| Crystal | Symmetry | Case | Theory | Remark | Result |
|---|---|---|---|---|---|
| Ta3Se4 | P6_3/m | - | r2SCAN | - | rms displacement along one axis at 298 K (Ta) 0.068 Å; rms displacement along one axis at 298 K (Se) 0.073 Å |
| α-W(110) grown on rhombohedral Sb(0001), lattice match 2 | - | - | r²SCAN+rVV10 | - | work of separation 1.82 J/m²; shortest distance across 2.66 Å; contact potential 0.792 eV |
| Sr3B2S6 | C2/c | hole-type charge carriers | HSE06 + spin-orbit coupling | - | Seebeck coefficient at 300 K (doping 1e+18 per cm³) 638 μV/K; Seebeck coefficient at 300 K (doping 1e+19 per cm³) 440 μV/K; Seebeck coefficient at 300 K (doping 1e+20 per cm³) 242 μV/K; Seebeck coefficient at 300 K (doping 1e+21 per cm³) 54 μV/K |
| ZrSeTe | Cm | atomically thin sheet, 1 layer thick | HSE06+D3(BJ) | - | theoretical smallest direct gap 0.301 eV |
| hexagonal BN | - | migration of the Ni interstitial, neutral | CCSD(T) embedded in RPA+ | In this method r2SCAN's two structures are level within 0.03 eV, so they probably aren't its own minimum and saddle, and its own barrier may be higher; It builds on RPA+ on HSE06's orbitals, in which r2SCAN's saddle lies below its minimum, so those structures may not suit this method either; this method missed its lab check | migration barrier (within the (0 0 1) plane) 0.03 eV |
| BiMoO4 | Pnc2 | - | r²SCAN+U | - | bulk over shear modulus 2.63; longitudinal sound speed 4.67 km/s; transverse sound speed 2.34 km/s; mean sound speed 2.63 km/s; Debye temperature 332 K; minimum lattice thermal conductivity 0.94 W/(m K) |
| Cu2InGaTe2Se2 | C2 | Se on the Te site, at the allowed chemical potentials that minimize its formation energy | r²SCAN+rVV10 with HSE06 band edges | - | formation energy with Fermi level in mid gap -0.05 eV |
| LiPtRhO4 | Imma | - | r2SCAN | - | formation energy -1.14 eV per atom |
| Y3Au3Sb4 | I-43d | electrons | r²SCAN + spin-orbit coupling | The undoped crystal's own electrons and holes change the coefficient by 10 μV/K or more up to 10¹⁸ per cm³ at 600 K and up to 10¹⁹ at 900 K, and the second set's often at heavier doping and lower temperature too. Those values hang on the gap, and on giving electrons and holes the same relaxation time. r2SCAN usually makes a gap too narrow. HSE06 gives these bands a gap of 0.86 eV | highest power factor over relaxation time (300 K) 12 ×10¹⁰ W/(m K² s); highest power factor over relaxation time (600 K) 32 ×10¹⁰ W/(m K² s); highest power factor over relaxation time (900 K) 45 ×10¹⁰ W/(m K² s) |
| Zr4ZnSi | P4/mcc | - | r2SCAN | - | root-mean-square Fermi velocity 2.80 10⁵ m/s; plasma frequency along a 2.88 eV; plasma frequency along b 2.88 eV; plasma frequency along c 3.89 eV |
| HfTi2Ni2Pd2As4 | Pm | - | r2SCAN | - | theoretical band gap 0.00 eV |
| Bi0.75Sb0.25 | R-3m | random mixed crystal | r²SCAN+rVV10 | - | volume 34.5 Å³ per atom |